Crystal	Space group	Method	Result
orthorhombic Y2Zn3Si	Pmc21	r2SCAN meta-GGA	distance to the convex hull 14 meV per atom; cohesive energy of the solid 3.46 eV atom⁻¹; density of states at the Fermi level 0.27 per eV per atom; bare Sommerfeld coefficient 3.84 mJ/(mol K²); crystal density 5.71 g/cm3
orthorhombic BaCa2Au	Immm	r2SCAN meta-GGA	distance to the convex hull 83 meV per atom; cohesive energy of the solid 2.81 eV atom⁻¹; density of states at the Fermi level 0.82 per eV per atom; bare Sommerfeld coefficient 7.72 mJ/(mol K²); crystal density 4.63 g/cm3; energy of formation including the spin-orbit interaction -0.409 eV atom⁻¹
tetragonal ScHfCu4	P4/mmm	r2SCAN meta-GGA	distance to the convex hull 17 meV per atom; cohesive energy of the solid 4.53 eV atom⁻¹; density of states at the Fermi level 0.30 per eV per atom; bare Sommerfeld coefficient 4.32 mJ/(mol K²); crystal density 8.91 g/cm3; energy of formation including the spin-orbit interaction -0.200 eV atom⁻¹
cubic Y6HfS8	Fm-3m	r2SCAN meta-GGA	distance to the convex hull 50 meV per atom; cohesive energy of the solid 5.86 eV atom⁻¹; density of states at the Fermi level 0.43 per eV per atom; bare Sommerfeld coefficient 15.2 mJ/(mol K²); crystal density 4.90 g/cm3; energy of formation including the spin-orbit interaction -2.216 eV atom⁻¹
monoclinic Ca2Fe2Si2N	C2/m	r2SCAN meta-GGA	distance to the convex hull 106 meV per atom; cohesive energy of the solid 4.53 eV atom⁻¹; density of states at the Fermi level 0.36 per eV per atom; bare Sommerfeld coefficient 5.95 mJ/(mol K²); crystal density 3.87 g/cm3
orthorhombic Au2Ge	Pbcn	r2SCAN meta-GGA	distance to the convex hull 129 meV per atom; cohesive energy of the solid 3.45 eV atom⁻¹; density of states at the Fermi level 0.33 per eV per atom; bare Sommerfeld coefficient 2.34 mJ/(mol K²); crystal density 13.67 g/cm3; energy of formation including the spin-orbit interaction 0.126 eV atom⁻¹
hexagonal MnPtGa	-	r2SCAN meta-GGA	distance to the convex hull 0.0 meV per atom; cohesive energy of the solid 4.57 eV atom⁻¹; density of states at the Fermi level 0.30 per eV per atom; bare Sommerfeld coefficient 2.10 mJ/(mol K²); crystal density 11.74 g/cm3; energy of formation including the spin-orbit interaction -0.637 eV atom⁻¹
tetragonal ordered YAu2Ga1.5Al0.5	P-4m2	r2SCAN meta-GGA	distance to the convex hull 1 meV per atom; cohesive energy of the solid 4.11 eV atom⁻¹; density of states at the Fermi level 0.43 per eV per atom; bare Sommerfeld coefficient 5.10 mJ/(mol K²); crystal density 10.22 g/cm3; energy of formation including the spin-orbit interaction -0.730 eV atom⁻¹
monoclinic Hf3Pt4Zn2	C2/m	r2SCAN meta-GGA	distance to the convex hull 87 meV per atom; cohesive energy of the solid 5.90 eV atom⁻¹; density of states at the Fermi level 0.50 per eV per atom; bare Sommerfeld coefficient 10.71 mJ/(mol K²); crystal density 15.43 g/cm3; energy of formation including the spin-orbit interaction -0.913 eV atom⁻¹
VRuPd	Cmc21	r2SCAN meta-GGA	distance to the convex hull 78 meV per atom; cohesive energy of the solid 5.24 eV atom⁻¹; density of states at the Fermi level 0.66 per eV per atom; bare Sommerfeld coefficient 4.71 mJ/(mol K²); crystal density 10.3 g/cm3
orthorhombic CaIrSi2	Cmcm	r2SCAN meta-GGA	distance to the convex hull 19 meV per atom; cohesive energy of the solid 5.44 eV atom⁻¹; density of states at the Fermi level 0.39 per eV per atom; bare Sommerfeld coefficient 3.68 mJ/(mol K²); crystal density 6.55 g/cm3; energy of formation including the spin-orbit interaction -0.792 eV atom⁻¹
orthorhombic LaNi2Ga5	Immm	r2SCAN meta-GGA	distance to the convex hull 7 meV per atom; cohesive energy of the solid 4.00 eV atom⁻¹; density of states at the Fermi level 0.32 per eV per atom; bare Sommerfeld coefficient 6.08 mJ/(mol K²); crystal density 7.47 g/cm3
monoclinic ZrSnSe4	P2/m	r2SCAN+rVV10	distance to the convex hull 62 meV per atom; cohesive energy of the solid 4.32 eV atom⁻¹; density of states at the Fermi level 0.13 per eV per atom; bare Sommerfeld coefficient 1.86 mJ/(mol K²); crystal density 5.57 g/cm3; energy of formation including the spin-orbit interaction -0.943 eV atom⁻¹
hexagonal LaAg2In	P63/mmc	r2SCAN meta-GGA	distance to the convex hull 35 meV per atom; cohesive energy of the solid 3.40 eV atom⁻¹; density of states at the Fermi level 0.71 per eV per atom; bare Sommerfeld coefficient 6.64 mJ/(mol K²); crystal density 8.09 g/cm3
Hf3Cu4Zn2	C2/m	r2SCAN meta-GGA	distance to the convex hull 58 meV per atom; cohesive energy of the solid 4.35 eV atom⁻¹; density of states at the Fermi level 0.64 per eV per atom; bare Sommerfeld coefficient 13.68 mJ/(mol K²); crystal density 11.1 g/cm3; energy of formation including the spin-orbit interaction -0.171 eV atom⁻¹
tetragonal La2CoRh4P3	P-4m2	r2SCAN meta-GGA	distance to the convex hull 73 meV per atom; cohesive energy of the solid 5.50 eV atom⁻¹; density of states at the Fermi level 0.57 per eV per atom; bare Sommerfeld coefficient 13.5 mJ/(mol K²); crystal density 8.25 g/cm3
hexagonal Ti4InC2S	P-6m2	r2SCAN meta-GGA	distance to the convex hull 0.0 meV per atom; cohesive energy of the solid 6.03 eV atom⁻¹; density of states at the Fermi level 0.26 per eV per atom; bare Sommerfeld coefficient 4.88 mJ/(mol K²); crystal density 5.47 g/cm3
monoclinic Y4FeSb	C2/c	r2SCAN meta-GGA	distance to the convex hull 104 meV per atom; cohesive energy of the solid 4.34 eV atom⁻¹; density of states at the Fermi level 0.51 per eV per atom; bare Sommerfeld coefficient 7.20 mJ/(mol K²); crystal density 5.34 g/cm3; energy of formation including the spin-orbit interaction -0.393 eV atom⁻¹
tetragonal LaNbGe	I4/mmm	r2SCAN meta-GGA	distance to the convex hull 74 meV per atom; cohesive energy of the solid 5.37 eV atom⁻¹; density of states at the Fermi level 0.58 per eV per atom; bare Sommerfeld coefficient 4.08 mJ/(mol K²); crystal density 7.11 g/cm3
monoclinic Cu4Au5Ga2	C2/m	r2SCAN meta-GGA	distance to the convex hull 41 meV per atom; cohesive energy of the solid 3.56 eV atom⁻¹; density of states at the Fermi level 0.27 per eV per atom; bare Sommerfeld coefficient 7.2 mJ/(mol K²); crystal density 13.87 g/cm3; energy of formation including the spin-orbit interaction -0.083 eV atom⁻¹
tetragonal CaAlSi	I41md	r2SCAN meta-GGA	distance to the convex hull 12 meV per atom; cohesive energy of the solid 3.88 eV atom⁻¹; density of states at the Fermi level 0.35 per eV per atom; bare Sommerfeld coefficient 2.46 mJ/(mol K²); crystal density 2.39 g/cm3
orthorhombic HfPtCu	Cmcm	r2SCAN meta-GGA	distance to the convex hull 0.0 meV per atom; cohesive energy of the solid 6.14 eV atom⁻¹; density of states at the Fermi level 0.36 per eV per atom; bare Sommerfeld coefficient 2.52 mJ/(mol K²); crystal density 14.73 g/cm3; energy of formation including the spin-orbit interaction -0.826 eV atom⁻¹
tetragonal NiRhPtZn	I-4m2	r2SCAN meta-GGA	distance to the convex hull 42 meV per atom; cohesive energy of the solid 4.60 eV atom⁻¹; density of states at the Fermi level 0.48 per eV per atom; bare Sommerfeld coefficient 4.56 mJ/(mol K²); crystal density 13.2 g/cm3; energy of formation including the spin-orbit interaction -0.277 eV atom⁻¹
rhombohedral Nb2Mn3Co	R-3m	r2SCAN meta-GGA	distance to the convex hull 70 meV per atom; cohesive energy of the solid 4.60 eV atom⁻¹; density of states at the Fermi level 0.98 per eV per atom; bare Sommerfeld coefficient 13.86 mJ/(mol K²); crystal density 8.10 g/cm3
cubic V6FeRu	Pm-3	r2SCAN meta-GGA	distance to the convex hull 40 meV per atom; cohesive energy of the solid 5.06 eV atom⁻¹; density of states at the Fermi level 0.93 per eV per atom; bare Sommerfeld coefficient 17.44 mJ/(mol K²); crystal density 7.39 g/cm3
BaIr2Zn	R-3m	r2SCAN meta-GGA	distance to the convex hull 37 meV per atom; cohesive energy of the solid 4.76 eV atom⁻¹; density of states at the Fermi level 0.67 per eV per atom; bare Sommerfeld coefficient 6.28 mJ/(mol K²); crystal density 10.11 g/cm3; energy of formation including the spin-orbit interaction -0.317 eV atom⁻¹
tetragonal MgPd2In	P4/mmm	r2SCAN meta-GGA	distance to the convex hull 42 meV per atom; cohesive energy of the solid 3.74 eV atom⁻¹; density of states at the Fermi level 0.36 per eV per atom; bare Sommerfeld coefficient 3.44 mJ/(mol K²); crystal density 8.78 g/cm3
Zr3CoIr	C2/m	r2SCAN meta-GGA	distance to the convex hull 147 meV per atom; cohesive energy of the solid 6.22 eV atom⁻¹; density of states at the Fermi level 0.86 per eV per atom; bare Sommerfeld coefficient 10.15 mJ/(mol K²); crystal density 9.26 g/cm3; energy of formation including the spin-orbit interaction -0.441 eV atom⁻¹
Sr3PuTe4	P4/mmm	r2SCAN+rVV10	distance to the convex hull 27 meV per atom; cohesive energy of the solid 4.31 eV atom⁻¹; density of states at the Fermi level 0.21 per eV per atom; bare Sommerfeld coefficient 4.00 mJ/(mol K²); crystal density 5.92 g/cm3; energy of formation including the spin-orbit interaction -1.825 eV atom⁻¹
rhombohedral Ba3YMnS6	R-3c	r2SCAN+rVV10	distance to the convex hull 0.0 meV per atom; cohesive energy of the solid 5.15 eV atom⁻¹; density of states at the Fermi level 0.32 per eV per atom; bare Sommerfeld coefficient 8.2 mJ/(mol K²); crystal density 4.43 g/cm3
orthorhombic Ca2GaSi	Amm2	r2SCAN meta-GGA	distance to the convex hull 0.0 meV per atom; cohesive energy of the solid 3.52 eV atom⁻¹; density of states at the Fermi level 0.28 per eV per atom; bare Sommerfeld coefficient 2.64 mJ/(mol K²); crystal density 2.96 g/cm3
hexagonal RuAl6Ge2	P-62m	r2SCAN meta-GGA	distance to the convex hull 91 meV per atom; cohesive energy of the solid 4.13 eV atom⁻¹; density of states at the Fermi level 0.25 per eV per atom; bare Sommerfeld coefficient 5.31 mJ/(mol K²); crystal density 4.59 g/cm3